First-principles data

Calculations on monoclinic Ba₄BiPBr₂ (P2/m) with r2SCAN+rVV10 shifted to the HSE06 gap yield a calculated onset above band gap of 0.11 eV, an onset of direct absorption at 10 per μm of 2.09 eV, a direct absorption at 589 nm of 10 per μm and an efficiency of an ideal solar cell 0.5 μm thick by direct absorption of 29.3 %.